formula	space group	case	method	volume change [%]
LiBGeO4	I-4	6 GPa	PBEsol	-5.545
graphite (C)	P63/mmc	at 8 GPa	rev-vdW-DF2	-10.96
Zn2SeTe	P-4m2	at 6 GPa	PBEsol	-8.276
wurtzite CdS	-	4 GPa	PBEsol	-5.538
merenskyite (PdTe2)	-	1 GPa	PBEsol	-1.422
TiReS3Se	P3m1	6 GPa	PBE+D3(BJ)	-8.923
tetragonal rutile SnO2	-	1.5 GPa	PBEsol	-0.778
hcp Mg	P63/mmc	at 2 GPa	PBEsol	-4.694